Calculated properties

C36 Zn2Hf [P63/mmc] by r²SCAN -> CV at 50 K 25.8 J/(mol K), CV at 100 K 53.7 J/(mol K), CV at 200 K 68.4 J/(mol K), CV at 298 K 71.7 J/(mol K), CV at 600 K 74.1 J/(mol K), CV at 1000 K 74.7 J/(mol K)